| compound | space group | case | theory | remark | result | experimental value |
|---|---|---|---|---|---|---|
| K3ScU2Se6 | C2/m | - | r2SCAN+rVV10 | - | other spins edge below the valence band top 2.10 eV; other spins edge above the conduction band bottom 0.32 eV | - |
| Ba₂MgB₆O₁₂ | R3̄, no. 148 | p-type conduction | HSE06 + spin-orbit coupling | - | highest power factor over relaxation time (300 K) 17 ×10¹⁰ W/(m K² s); highest power factor over relaxation time (600 K) 20 ×10¹⁰ W/(m K² s); highest power factor over relaxation time (900 K) 20 ×10¹⁰ W/(m K² s) | - |
| rutile SnO₂ | - | - | rev-vdW-DF2 | - | formation energy -1.78 eV/atom | formation enthalpy = -138.8 kcal/mol (rutile) |
| BaSbO₃ | R3̄, no. 148 | - | DFT-r2SCAN | - | electron effective mass 0.30 m_e | - |
| Sr₂OIBr | Ima2, no. 46 | under biaxial strain of -1.5% in the (100) plane | DFT-r2SCAN | - | lowest optical phonon at the zone centre (negative if imaginary) 48.42 cm⁻¹; mean electronic relative permittivity 3.427; long-wavelength refractive index (mean over directions) 1.851 | - |
| C13H8N4O | P-1 | - | r2SCAN+rVV10 | - | energy above hull 310 meV/atom; cohesive energy 5.37 eV/atom; density 1.52 g/cm³ | - |
| TaV₂B₆ | P6/mmm, no. 191 | - | DFT-r2SCAN | metallic, and in good metals electrons carry most of the heat | bulk over shear modulus 1.26; longitudinal sound speed 8.93 km/s; transverse sound speed 5.54 km/s; mean sound speed 6.11 km/s; Debye temperature 899 K; minimum lattice thermal conductivity 2.7 W/(m K) | - |
| CaGa₂Te₄ | Cccm, no. 66 | - | r2SCAN+rVV10 | - | energy above hull 22 meV/atom; cohesive energy 3.42 eV/atom; density 5.26 g/cm³; formation energy with spin-orbit coupling -0.795 eV/atom | - |
| diamond cubic Si | Fd-3m | Sn on Si's site next to interstitial Ni | DFT-HSE06 | Sn_Si–Ni_i(0) is lower with its parts further apart | transition level above valence band (+1/0) 0.13 eV; transition level below conduction band (+1/0) 1.01 eV | - |
| I-42m Cu2CdSiTe4(001) on Fm-3m PbS(100) | - | - | r2SCAN+rVV10 | - | work of separation 0.59 J/m²; shortest distance across 2.26 Å; interface dipole 0.69 eV | - |
| RhSiSe | Pbca, no. 61 | - | r2SCAN+rVV10 | - | density 6.87 g/cm³; energy above competing phases 10 meV/atom; cohesive energy 5.12 eV/atom | - |
| NaAg2YCl6 | R3 | - | DFT-PBEsol | - | volume 24.4 Å³/atom | - |
| CuAl₂Se₃I(010) slab | Cm, no. 8 | 9.7 Å thick film | r2SCAN+D3(BJ)-ATM | - | computed smallest direct gap 1.114 eV | - |
| fcc Cu(111) on top of cubic Li₃Sb(111) | - | - | r2SCAN+rVV10 with HSE06 band edges | this method failed a lab check: a barrier's change between two metals on one substrate | electron barrier 0.413 eV; hole barrier 0.615 eV | - |
| Ca(OH)2 on Mo0.5W0.5S2 | - | - | r2SCAN+rVV10 with HSE06 band edges | this method failed a lab check: barrier for holes | hole barrier from the lower sheet into the upper 0.0764 eV | - |
| Ag₂TiTe₃O₁₂ | C2/m, no. 12 | - | DFT-r2SCAN | - | field gradient Vzz (Ag) 14.7 ×10²¹ V/m²; field gradient's asymmetry (Ag) 0.13; field gradient Vzz (Ti) -2.02 ×10²¹ V/m²; field gradient's asymmetry (Ti) 0.93; quadrupole coupling size (Ti) 12.0 MHz; highest NQR line (Ti) 2.34 MHz | - |
| Sc₀.₅Hf₀.₅CoGe | Pnma, no. 62 | random mixed crystal | DFT-r2SCAN | - | formation energy -0.65 eV/atom | - |
| Bi₂HgO₄ | C2/m, no. 12 | - | r2SCAN+rVV10 | - | electron effective mass 0.77 m_e | - |
| C₁₂H₁₀Cl₂HgN₄O₂ | P2/c, no. 13 | - | r2SCAN+rVV10 | - | elastic constant (C46) 1.9 GPa | - |
| Sc₃GaC | Pm3̄m, no. 221 | - | DFT-r2SCAN | - | states at the Fermi level per eV per atom of its element (Sc 3d) 0.098; states at the Fermi level per eV per atom of its element (Ga 4s) 0.00; states at the Fermi level per eV per atom of its element (Ga 4p) 0.019; states at the Fermi level per eV per atom of its element (C 2p) 0.002 | - |
| Pb₃TiO₆ | Cmc2₁, no. 36 | p-type conduction | r2SCAN + spin-orbit coupling | The undoped crystal's own electrons and holes change the coefficient by 10 μV/K or more up to 10¹⁸ per cm³ at 900 K, and the second set's often at heavier doping and lower temperature too. Those values hang on the gap, and on giving electrons and holes the same relaxation time. r2SCAN usually makes a gap too narrow. HSE06 gives these bands a gap of 1.93 eV | Seebeck coefficient at 900 K (doping 1e+18 per cm³) 721 μV/K; Seebeck coefficient at 900 K (doping 1e+19 per cm³) 542 μV/K; Seebeck coefficient at 900 K (doping 1e+20 per cm³) 344 μV/K; Seebeck coefficient at 900 K (doping 1e+21 per cm³) 147 μV/K | - |
| Fe₂O(AsF₆)₄ | Pmc2₁, no. 26 | - | r2SCAN+U+rVV10 | - | density 3.40 g/cm³; energy above competing phases 49 meV/atom | - |
| CaNiGeSi | Cmcm, no. 63 | - | DFT-r2SCAN | - | quadrupole coupling size (Ni) 5.81 MHz; highest NQR line (Ni) 3.17 MHz; field gradient Vzz (Ge) 4.34 ×10²¹ V/m²; field gradient's asymmetry (Ge) 0.58; quadrupole coupling size (Ge) 20.5 MHz; highest NQR line (Ge) 3.33 MHz | - |
| Ag₂Hg₂Te₃O₁₂ | P2₁/c, no. 14 | - | DFT-r2SCAN | - | gap slope with pressure -16.9 meV/GPa; computed gap slope with log volume 1.10 eV; computed least direct gap slope with log volume 1.10 eV; hydrostatic bulk modulus 65.1 GPa | - |